Computed values

crystal & symmetry & method & remark & total magnetic moment [μB per formula unit] \\
\hline
MgGa2SnN4 & I-42m & r2SCAN & - & 0.00 \\
IrNi3 & R-3m & PBEsol & - & 2.26 \\
tetragonal Be$_{2}$SeTe & I$\bar{4}$2d & r2SCAN & - & 0.00 \\
tetragonal Cu$_{2}$GaInS$_{4}$ & I$\bar{4}$2m & r2SCAN & - & 0.00 \\
monoclinic Ag$_{3}$F$_{8}$ & P2$_{1}$/c & r2SCAN & the magnetic order is undecided & 0.00 \\
CsKU2Si4O14 & Amm2 & r2SCAN & - & 0.00 \\
monoclinic GaIrNb$_{2}$Zn$_{2}$ & C2/m & r2SCAN & - & 0.00 \\
hexagonal MnSe & P6$_{3}$/mmc & PBE & - & 0.01 \\
hexagonal NdO$_{4}$P & P6$_{2}$22 & PBEsol & other calculations of this phase find no net moment & 3.0 \\
Pb4Mg2Nb3SbO20 & Amm2 & r2SCAN & - & 0.00 \\
MgGeI4 & C2/m & HSE06+D3 & - & 0.00 \\
cubic Sr2CoMoO6 & No. 225 & LDA+U & other calculations of this phase find no net moment & 3.0 \\
monoclinic AmBNaO$_{3}$ & C2/m & r2SCAN & - & 7.00 \\
rhombohedral F$_{6}$HfMg & R$\bar{3}$ & r2SCAN+rVV10 & - & 0.00 \\
triclinic O$_{10}$SrV$_{4}$ & P$\bar{1}$ & r2SCAN+U & the magnetic order is undecided & 2.00 \\
hexagonal Sb2Te & P-3m1 & r2SCAN & - & 0.00 \\
tetragonal Co$_{4}$ScSn$_{2}$Ta & P4/mmm & r2SCAN & - & 4.0 \\
trigonal CF$_{2}$Sc$_{2}$ & P$\bar{3}$m1 & r2SCAN+D4 & - & 0.00 \\
trigonal Ge$_{3}$SeTe$_{2}$ & P$\bar{3}$m1 & HSE06+D3 & - & 0.00 \\
LaIr5 & P6/mmm & optB86b-vdW & - & 0.00 \\
tetragonal As$_{2}$TeY$_{3}$ & I4/mmm & r2SCAN & - & 0.00 \\
Lu2O2S & P-3m1 & r2SCAN & - & 0.00 \\
tetragonal Fe$_{2}$RhZr$_{3}$ & P4/mmm & PBEsol & - & 0.90 \\
monoclinic AsBaF & P2$_{1}$/m & r2SCAN+rVV10 & - & 0.00 \\
monoclinic BaCoO$_{4}$Si & Pm & r2SCAN+U & - & 0.00 \\
rhombohedral AgBa$_{6}$N & R$\bar{3}$ & r2SCAN & - & 0.2 \\
monoclinic GeNa$_{2}$O$_{4}$Zn & Pc & r2SCAN & - & 0.00 \\
monoclinic AgI$_{4}$Ni & C2 & HLE16 & - & 0.00 \\
monoclinic BaMn$_{2}$NiO$_{6}$ & C2/m & PBE & - & 4.0 \\
monoclinic F$_{6}$FrHfRb & Cm & PBEsol & - & 0.00 \\
tetragonal Al$_{3}$FeRu$_{4}$ & P4/mmm & r2SCAN+SOC & - & 0.01 \\
monoclinic Al$_{5}$Co$_{2}$Ir$_{3}$ & C2/m & PBEsol & - & 0.00 \\